Simulation summary

LiTcO4 [Cmcm] | HSE06 hybrid DFT (remark: doubtful: two programs disagree under PBEsol) | formation energy per atom -1.7 eV per atom
HgZn2Se3 [Cc] | derived from HSE06 and from r2SCAN's bands fitted to HSE06's (with spin-orbit coupling) | bandgap calculated with spin–orbit coupling (SOC) 1.27 eV
PoO(SeO₃) [Ima2] | r2SCAN + SOC | energy separation of the spin-split valence bands 43 meV | spin splitting of the conduction band 330 meV
CrMnIr₆ [P4/mmm] | r2SCAN meta-GGA | formation energy per atom -0.2 eV per atom
La₂AuIn₈ [P4/mmm] | r2SCAN meta-GGA | mean atoms-in-molecules (AIM) charge on La 1.24 e | mean atoms-in-molecules (AIM) charge on Au -1.09 e | mean atoms-in-molecules (AIM) charge on In -0.17 e
La₇Ag [Fm-3m] | r2SCAN meta-GGA | shortest La–Ag bond length 3.62 Å | dNN(La–La) 3.62 Å
Na₂SiTeO₆ [R3] | r2SCAN meta-GGA | theoretical density 4.35 g cm⁻³ | decomposition energy ΔEd (compound minus competing phases) 24 meV atom⁻¹ | E_coh 4.59 eV per atom
Zr₄NbN₅ [I4/m] | r2SCAN with the coupling to phonons | linear specific heat coefficient at the r2SCAN level 13.23 mJ/(mol K²)
YSc₂Al₃ [P4/mmm] | r2SCAN meta-GGA | real part of the dielectric function at 633 nm -0.73 | imaginary permittivity ε″ at 633 nm 30
PdV3O9 [C2/c] | r2SCAN meta-GGA | elastic stiffness constant C46 6.3 GPa
Sc4AgAuGa2 [R-3m] | r2SCAN meta-GGA | DOS at EF with SOC 0.54 per eV per atom
Ag2VAsO6 [P-1] | SevenNet-l3i5 (machine-learned potential) | atomic volume 14 Å^3/atom
La₂MgPt₃Sn₄ [P-4m2] | r2SCAN meta-GGA | bare intraband plasma frequency ħω_p 4.36 eV | minimum Drude plasma frequency over polarization directions 3.31 eV | lowest plasmon energy 13.04 eV | solar-weighted absorptance of an optically thick sample 46 % | light transmittance τv of a 10 nm layer 29 % | width of the hyperbolic frequency range 0.00 eV
Y₃MoO₆ [R-3] | r2SCAN+U | maximum magnetic moment on an individual atom 1.82 μB | μ_0M_s 0.00 T | energy gain of the FM state over the most stable alternative spin configuration -1 meV per magnetic atom
Rb₂CuCr₄O₁₄·2H₂O [P-1] | r2SCAN meta-GGA | electron effective mass me* at 9° from c 16 m_0 | electron effective mass at 11° from [110] 20 m_0
Sc₂Mn₃Si [C2], (110) surface plane | r2SCAN meta-GGA | surface energy 1.9 J m-2
TaW₂MoAs₆ [Cm], neutral tungsten antisite on the arsenic site (next to 1 Mo and 3 W), 30-atom cell, from the pure elements | r2SCAN meta-GGA | energy of formation 3.2 eV
Ca₃Ga₂N₄ [C2/c], lanthanum substitutional on calcium, site 8f at 0.12 0.36 0.54 | r2SCAN with HSE06 band edges (remark: further charges may be stable) | number of unpaired spins in charge state +1 0.00 | number of unpaired spins in charge state 0 1
P4₁2₁2 TeO₂ (110)/I-42d CuGaSe₂ (101) heterojunction | r2SCAN+rVV10 with HSE06 band edges | barrier height for holes going from TeO₂ to CuGaSe₂ -1.70 eV | barrier height for electrons going from CuGaSe₂ to TeO₂ 1.06 eV
SrCd₂CoF₈ [P2/m] | r2SCAN+U | mean atoms-in-molecules (AIM) charge on Sr 1.71 e | mean atoms-in-molecules (AIM) charge on Cd 1.53 e | mean atoms-in-molecules (AIM) charge on Co 1.57 e | mean atoms-in-molecules (AIM) charge on F -0.79 e
Te₀.₄₁S₀.₃₆Ge₀.₂₃ glass | r2SCAN+rVV10 (remark: a learned potential made the glass) | density (d) 4.226 g cm⁻³ | Young modulus 19.153 GPa | average coordination number 2.490 | average distance between bonded atoms 2.449 Å | formation energy -0.111 eV per atom
Ca₂Pt₈Si [Amm2] | r2SCAN meta-GGA | atomic volume 18 Å^3/atom
Ge₈VAs₇Te₂₀ [Cm] | r2SCAN+rVV10 | atomic volume 27 Å^3/atom
lanthanum-silicon-oxygen glass (18.2 at.% La, 18.2 at.% Si and 63.6 at.% O), arsenic substitutional on silicon, mean over sites | r2SCAN meta-GGA (remark: the same calculation in HSE06 failed its lab check; a learned potential made the glass) | trap level Et − Ev (+/0) 2.72 eV | acceptor ionization energy (0/-) 1.28 eV | trap level Et − Ev (+/-) 2.00 eV
BaSr₂Hf₂O₇ [I4/mmm] | r2SCAN meta-GGA | E_hull 12 meV atom⁻¹ | E_coh 6.71 eV per atom | theoretical density 7.21 g cm⁻³ | E_form (SOC) -3.526 eV per atom
AcHS [P63/mmc] | r2SCAN shifted to the HSE06 gap | threshold energy for direct absorption of 1 per micrometer 3.99 eV | calculated onset–gap separation (E_onset − E_gap) 0.59 eV | threshold energy for direct absorption of 10 per micrometer 4.35 eV | absorption coefficient at 589 nm from direct transitions 0.00 per μm | theoretical maximum power conversion efficiency of a 0.5 μm thick solar cell from direct absorption 0.2 %
NbV₄Mo₃ [Pmmm] | r2SCAN meta-GGA | real part of the dielectric function at 633 nm -0.71 | imaginary permittivity ε″ at 633 nm 30
C12H8Br2N4Ni [Pnnm] | r2SCAN+rVV10 | theoretical density 2.03 g cm⁻³
Sc₄Rh₂Zn [R-3m] | r2SCAN meta-GGA | absorptive part of the interband relative permittivity at 0.5 eV 48 | absorptive part of the interband relative permittivity at 0.75 eV 35 | absorptive part of the interband relative permittivity at 1 eV 25 | absorptive part of the interband relative permittivity at 1.25 eV 24 | absorptive part of the interband relative permittivity at 1.5 eV 20 | absorptive part of the interband relative permittivity at 2 eV 12
TiPd₂CuAu [P2₁/m] | r2SCAN meta-GGA | D(EF) 0.59 per eV per atom
TiSn2Se6 [C2/m] | r2SCAN+rVV10 | ratio of bulk to shear moduli (K/G) 1.75 | speed of longitudinal sound waves 3.22 km/s | transverse speed of sound 1.84 km/s | average acoustic velocity 2.04 km/s | characteristic Debye temperature Θ 207 K | amorphous limit of the lattice thermal conductivity 0.44 W m⁻¹ K⁻¹
Pm-3m FeRh(110) on P-3m1 MgBe2N2(10-11) | r2SCAN+rVV10 (remark: this method failed a lab check: work of separation) | work of separation 1.39 J m-2